DFT results

## ZnGeClF3 [Pnma]
r2SCAN+D4 results
total spin moment per formula unit: 0.00 μB

## NiPrGe3 [No. 65]
r²SCAN results
remark: 4f moments left out
magnetic moment per formula unit: 0.00 μB

## gillespite (FeBaSi4O10)
optB88-vdW results
remark: in its own antiferromagnetic order
net magnetic moment: 0.00 μB per formula unit

## MnCu2Te2 [No. 166]
r²SCAN results
magnetic moment: 0.00 μB per formula unit

## Pt2TlS3 [No. 186]
r2SCAN+rVV10 results
magnetic moment: 0.00 μB per formula unit

## KCuPuTe3 [Cmcm]
r2SCAN+rVV10 results
total spin moment: 0.00 μB/formula unit

## Na8Tl7PbNi8F48 [P3]
r²SCAN results
remark: the magnetic order is undecided
net magnetic moment: 1.00 μB per formula unit

## Pd2Ni3Ir [No. 38]
r²SCAN results
remark: another spin order may be lower
magnetic moment per formula unit: 3.92 μB

## Cr3CAs [No. 63]
PBE results
total magnetic moment: 0.00 μB/formula unit

## TlPd6Gd [No. 225]
r²SCAN results
net magnetic moment: 7.13 μB per formula unit

## MoV2 [No. 139]
r²SCAN results
magnetic moment: 0.00 μB/formula unit

## NiPtFe [No. 5]
r²SCAN results
magnetic moment: 4.15 μB per formula unit